crystal; space group; functional; result
Ga6P4SbAs; C222; GFN1-xTB (tight binding); "conventional cell volume 569.2 Å³; number of atoms in the cell 24; volume per atom 23.72 Å³"
TiVTaS6; P3m1; r²SCAN+D3(BJ); "conventional cell volume 167.3 Å³; number of formula units Z 1; volume per atom 18.58 Å³"
GeSi2N4; Fd-3m; HSE06; "conventional cell volume (56 atoms) 486.1 Å³; volume per atom 8.680 Å³"
C15H10N2OS; P-1; r²SCAN+rVV10; "conventional cell volume 591.6 Å³; number of formula units Z 2; volume per atom 10.20 Å³"
m-ZrO2; -; B3LYP; conventional cell volume (Z = 4) 144.5 Å³
RuRh; Pm-3m; PBE; "conventional cell volume 28.86 Å³; number of formula units Z 1"
ordered Fr3SeI0.5Br0.5; P-6m2; r2SCAN; "conventional cell volume (10 atoms) 593.6 Å³; volume per atom 59.36 Å³"
AgInAs2O7; C2/c; r2SCAN; "conventional cell volume 1196 Å³; number of atoms in the cell 88"
LaAuZnGe2; I-4m2; r2SCAN; "conventional cell volume 203.1 Å³; number of formula units Z 2"
ordered CdS0.25Se0.25Te0.5; C2/m; MACE-MPA-0 (machine-learned potential); "conventional cell volume 408.8 Å³; number of atoms in the cell 16"
Pd2AuSn4; C2/m; r2SCAN; conventional cell volume (Z = 2) 309.8 Å³
Pt5NiCu4; P4/mmm; PBEsol; "conventional cell volume 131.9 Å³; number of atoms in the cell 10; volume per atom 13.19 Å³"
TaB3; P-62m; r2SCAN; "conventional cell volume 170.0 Å³; number of atoms in the cell 20; volume per atom 8.500 Å³"
Cd5MgS4TeSe; Pm; r2SCAN; conventional cell volume (Z = 1) 323.8 Å³
NaBiTi2O6; C2/c; r2SCAN; conventional cell volume (Z = 4) 620.7 Å³
CuGa3As2Se2; P-4m2; PET-OMat-S (machine-learned potential); "conventional cell volume 185.9 Å³; number of formula units Z 1"
Zr4GeC2P; P-6m2; r2SCAN; "conventional cell volume 129.7 Å³; number of formula units Z 1"
ordered Hf0.25Zr0.75Se2; I-42m; PBE; "conventional cell volume 583.9 Å³; number of atoms in the cell 24; volume per atom 24.33 Å³"
YZr5N6; P-3m1; r2SCAN; "conventional cell volume (12 atoms) 148.8 Å³; volume per atom 12.40 Å³"
Ca3Ga2As4; C2/c; PBEsol+D3; "conventional cell volume 837.5 Å³; number of atoms in the cell 36"
Ho3Ga4; Immm; r²SCAN+rVV10; "conventional cell volume 305.3 Å³; number of atoms in the cell 14"
Zr2Ta3; R-3m; EAM (force field); "conventional cell volume (hexagonal axes, 15 atoms) 297.3 Å³; volume per atom 19.82 Å³"
In3BiTe4; I4/mmm; r2SCAN; conventional cell volume (16 atoms) 506.9 Å³
Hg2SO4; C2; HSE06; "conventional cell volume 262.2 Å³; number of formula units Z 2"
CaZn2Al2; P4/mmm; r2SCAN; "conventional cell volume 95.04 Å³; number of atoms in the cell 5; volume per atom 19.01 Å³"
K2Ni3F9; P-3m1; r²SCAN+U; conventional cell volume (Z = 1) 181.0 Å³
TiRuNi2; P4/mmm; OFR2; conventional cell volume (4 atoms) 48.78 Å³
GaB3N3As; R3m; r2SCAN; conventional cell volume (hexagonal axes, 24 atoms) 220.0 Å³
LiCuO2; P2_1/c; r²SCAN+U; "conventional cell volume 73.28 Å³; number of atoms in the cell 8; volume per atom 9.160 Å³"
K2UI8; C2/m; r²SCAN+rVV10; "conventional cell volume 1065 Å³; number of atoms in the cell 22"
FeSeO4; Cmcm; PBE+U; "conventional cell volume 319.4 Å³; number of atoms in the cell 24"
PbSb2O6; C2/m; LDA+U; "conventional cell volume 266.2 Å³; number of formula units Z 2; volume per atom 14.79 Å³"